r2SCAN gives full-Heusler CrCo2Ge a modulus of rigidity of 99 GPa and a Young modulus of 258 GPa.